[DFT (PBEsol)] cesium tellurate [I4/mmm] (remark: doubtful: it relaxed to a cell whose proportions differ from the given one's by over 8%): unit cell volume (14 atoms) = 252.8 Å³
[hybrid DFT (HSE06)] MoV₂N [P4/nmm]: volume of the unit cell = 91.18 Å³, number of formula units Z = 2, volume per atom = 11.40 Å³
[DFT (r2SCAN)] Ba₅Nb₂O₁₀ [Cmc2₁]: unit cell volume = 1166 Å³, number of formula units Z = 4
[WC] RbLi₂Sb [R3m]: volume of the conventional unit cell (hexagonal axes) = 386.1 Å³, number of atoms in the cell = 12, volume per atom = 32.18 Å³